Formula, Functional, Result
MgBr2/In2Se3-down vdW heterojunction, HSE06 with r2SCAN's spin-orbit shift, calculated E_g(In2Se3-down) 1.50 eV; calculated E_g(MgBr2) 5.90 eV
AlOCl/HfSSe vdW heterojunction, HSE06 with r2SCAN's spin-orbit shift, calculated E_g(HfSSe) 1.41 eV; calculated E_g(AlOCl) 7.51 eV